According to r2SCAN with HSE06 band edges, Sn$_{In}$ in La$_3$InO$_6$ in Cmc2$_1$ (in the growth limit that most favours this defect) has a formation energy in the +1 charge state with the Fermi level at the valence band maximum of -2.52 eV and a formation energy in the -1 charge state with the Fermi level at the valence band maximum of 3.97 eV.